{"compound": "trigonal MoSe4W", "space_group": "P-3m1", "method": "MACE-MPA-0+D3(BJ) (machine-learned potential)", "unit cell volume [Å³]": 245.8, "number of formula units Z": 2}
{"compound": "rhombohedral CrF6Ra", "space_group": "R-3m", "method": "r2SCAN+rVV10", "cell volume (hexagonal axes) [Å³]": 345.8, "number of atoms in the cell": 24, "volume per atom [Å³]": 14.41}
{"compound": "tetragonal Co3Er4Ga16", "space_group": "P4/mmm", "method": "DFT-PBE", "conventional cell volume (Z = 1) [Å³]": 399.3}
{"compound": "Si2BGe", "space_group": "C2/m", "method": "DFT-r2SCAN", "remark": "doubtful: a label or description may not fit the structure that was computed", "cell volume [Å³]": 141.6, "number of formula units Z": 2, "volume per atom [Å³]": 17.70}
{"compound": "monoclinic AgAuBr4", "space_group": "C2/c", "method": "SevenNet-0+D3(BJ) (machine-learned potential)", "conventional cell volume (Z = 4) [Å³]": 655.9}
{"compound": "half-Heusler LiMgP", "method": "DFT-PBE", "cell volume V (12 atoms) [Å³]": 217.0}
{"compound": "NaTl-type LiZn", "space_group": "Fd-3m", "method": "RPBE", "unit-cell volume [Å³]": 246.5, "number of formula units Z": 8, "volume per atom [Å³]": 15.41}
{"compound": "trigonal CSi5", "space_group": "P3m1", "method": "DFT-PBE", "unit cell volume [Å³]": 101.9, "number of atoms in the cell": 6}
{"compound": "monoclinic ordered Sb2AsTe0.5Se1.5", "space_group": "Cm", "method": "rev-vdW-DF2", "unit cell volume (20 atoms) [Å³]": 545.1, "volume per atom [Å³]": 27.25}
{"compound": "BaRu2P2", "space_group": "I4/mmm", "method": "DFT-PBEsol", "unit cell volume (10 atoms) [Å³]": 192.9}
{"compound": "tetragonal AuCuLi2Te2", "space_group": "P-4m2", "method": "DFT-r2SCAN", "volume of the unit cell [Å³]": 132.0, "number of formula units Z": 1}
{"compound": "rhombohedral AgAu4CuZn2", "space_group": "R-3m", "method": "DFT-r2SCAN", "cell volume V (hexagonal axes) [Å³]": 379.7, "number of atoms in the cell": 24, "volume per atom [Å³]": 15.82}
{"compound": "rhombohedral B2LiO6Sb", "space_group": "R-3c", "method": "DFT-r2SCAN", "unit cell volume (hexagonal axes, 60 atoms) [Å³]": 597.6, "volume per atom [Å³]": 9.960}
{"compound": "monoclinic AgS4Sn2Y", "space_group": "P2/m", "method": "DFT-r2SCAN", "cell volume V [Å³]": 185.0, "number of atoms in the cell": 8}
{"compound": "tetragonal CaPt2ScTi", "space_group": "I-4m2", "method": "DFT-PBEsol", "volume of the conventional unit cell (Z = 2) [Å³]": 207.4}
{"compound": "trigonal ordered Sn0.25Ge0.75", "space_group": "P3m1", "method": "SevenNet-l3i5 (machine-learned potential)", "unit cell volume (4 atoms) [Å³]": 106.5}